DFT results

| formula | symmetry | system | theory | remark | result |
|---|---|---|---|---|---|
| silver copper tantalum selenide (AgCu2TaSe4) | P-42m, No. 111 | fluorine atom occupying a selenium lattice site (F_Se), under the most favorable growth conditions for the defect | r²SCAN+rVV10 with HSE06 band edges | - | formation energy with Fermi level at valence band top (charge +1) 1.43 eV; formation energy with Fermi level at valence band top (charge 0) 2.89 eV; formation energy with Fermi level at valence band top (charge -1) 4.50 eV |
| lanthanum bismuth telluride (LaBi3Te6) | P21/m, No. 11 | tin atom occupying a bismuth lattice site (Sn_Bi), Wyck. 2e, frac. coords 0.6 0.25 0.15, defect's lowest-energy growth limit | r²SCAN+rVV10 with HSE06 band edges | - | formation energy with Fermi level at valence band top (charge 0) 0.69 eV; formation energy with Fermi level at valence band top (charge -1) 0.69 eV |
| ordered Mg0.5Zn0.5O | Pmc21, No. 26 | thulium atom occupying a zinc lattice site (Tm_Zn), under the most favorable growth conditions for the defect | r²SCAN with HSE06 band edges | further charges may be stable | formation energy with Fermi level at valence band top (charge +1) -1.91 eV; formation energy with Fermi level at valence band top (charge 0) 1.86 eV |
| ordered Sb2Se0.75S2.25 | P-1, No. 2 | fluorine atom occupying a selenium lattice site (F_Se), most favourable growth environment for this defect, position 2i, (x, y, z) = (0.27, 0.3, 0.29) | r²SCAN+rVV10 with HSE06 band edges | - | formation energy with Fermi level at valence band top (charge +1) -0.49 eV; formation energy with Fermi level at valence band top (charge 0) 1.08 eV; formation energy with Fermi level at valence band top (charge -1) 2.04 eV |
| cadmium beryllium selenide (Cd3BeSe4) | P-43m, No. 215 | aluminum atom occupying a beryllium lattice site (Al_Be), under the most favorable growth conditions for the defect | r²SCAN+rVV10 with HSE06 band edges | - | formation energy with Fermi level at valence band top (charge +1) -1.72 eV; formation energy with Fermi level at valence band top (charge 0) 0.38 eV |
| β-silicon nitride | - | bromine atom occupying a nitrogen lattice site (Br_N), 2c (1/3, 2/3, 0.25), at the chemical potentials most favorable to the defect | r²SCAN with HSE06 band edges | further charges may be stable | formation energy with Fermi level at valence band top (charge +2) 1.17 eV; formation energy with Fermi level at valence band top (charge +1) 3.56 eV; formation energy with Fermi level at valence band top (charge 0) 6.70 eV |
| CsSm(CO3)2 | C2/c, No. 15 | thulium atom occupying a samarium lattice site (Tm_Sm), under the most favorable growth conditions for the defect | r²SCAN with HSE06 band edges | - | formation energy with Fermi level at valence band top (charge +1) -0.96 eV |
| Sc2CF2 | P-3m1 | C vacancy, in the growth that favours it most | r²SCAN+rVV10 with HSE06 band edges | further charges may be stable | formation energy with Fermi level at valence band top (charge +3) -2.66 eV; formation energy with Fermi level at valence band top (charge +2) -2.62 eV; formation energy with Fermi level at valence band top (charge +1) -0.84 eV |
| AgHg2BS4 | Pmn21, No. 31 | nitrogen atom occupying a sulfur lattice site (N_S), Wyckoff position 2a at (0, 0.08, 0.61), chemical potentials most favourable to the defect | r²SCAN with HSE06 band edges | - | formation energy with Fermi level at valence band top (charge -1) 4.52 eV |
| tin(II) oxysulfate | P-421c, No. 114 | missing oxygen atom (v_O), Wyck. 8e, frac. coords 0.16 0.72 0.01, defect's lowest-energy growth limit | r²SCAN with HSE06 band edges | further charges may be stable; From another starting structure this defect rearranged the whole cell, so a lower form exists, its energies are upper limits, and its levels may be wrong | formation energy with Fermi level at valence band top (charge +1) 0.41 eV; formation energy with Fermi level at valence band top (charge 0) 0.95 eV |
| lithium tantalum oxide (Li5TaO5) | C2/m, No. 12 | fluorine atom occupying an oxygen lattice site (F_O), most favourable growth environment for this defect, position 4i, (x, y, z) = (0.16, 0, 0.82) | r²SCAN with HSE06 band edges | further charges may be stable | formation energy with Fermi level at valence band top (charge +1) -3.43 eV; formation energy with Fermi level at valence band top (charge 0) 1.05 eV |
| potassium lithium niobium oxide (KLi4NbO5) | P-1, No. 2 | fluorine atom occupying an oxygen lattice site (F_O), most favourable growth environment for this defect, position 2i, (x, y, z) = (0.47, 0.16, 0.78) | r²SCAN with HSE06 band edges | further charges may be stable | formation energy with Fermi level at valence band top (charge +1) -2.81 eV; formation energy with Fermi level at valence band top (charge 0) 1.51 eV |
| Y-Au-Bi compound Y3Au3Bi4 | I-43d, No. 220 | zirconium atom occupying an yttrium lattice site (Zr_Y), under the most favorable growth conditions for the defect | r²SCAN+rVV10 with HSE06 band edges | - | formation energy with Fermi level at valence band top (charge +1) 0.51 eV; formation energy with Fermi level at valence band top (charge 0) 1.25 eV |
| calcium actinium silver telluride (CaAcAgTe3) | P21/m, No. 11 | zirconium atom occupying an actinium lattice site (Zr_Ac), under the most favorable growth conditions for the defect | r²SCAN+rVV10 with HSE06 band edges | - | formation energy with Fermi level at valence band top (charge +1) 0.72 eV; formation energy with Fermi level at valence band top (charge 0) 1.81 eV; formation energy with Fermi level at valence band top (charge -1) 3.35 eV |
| KSnO(PO4) | Pna21, No. 33 | carbon atom occupying an oxygen lattice site (C_O), Wyckoff position 4a at (0.11, 0.82, 0.53), chemical potentials most favourable to the defect | r²SCAN with HSE06 band edges | - | formation energy with Fermi level at valence band top (charge +2) 0.33 eV; formation energy with Fermi level at valence band top (charge +1) 2.24 eV; formation energy with Fermi level at valence band top (charge -1) 8.40 eV; formation energy with Fermi level at valence band top (charge -2) 13.34 eV |
| rubidium gold selenide (RbAuSe) | Cmcm, No. 63 | interstitial hydrogen (H_i), under the most favorable growth conditions for the defect | r²SCAN+rVV10 with HSE06 band edges | - | formation energy with Fermi level at valence band top (charge +1) 0.97 eV; formation energy with Fermi level at valence band top (charge 0) 2.08 eV; formation energy with Fermi level at valence band top (charge -1) 3.27 eV |